Simulation summary

formula & space group & theory & remark & energy of mixing from TiSe3 and TiTe3 in the P21/m structure [meV/atom] \\
\hline
TiTeSe2 & Pm & SevenNet-l3i5 (machine-learned potential) & doubtful: it includes the strain energy of another functional's geometry & 2.697 \\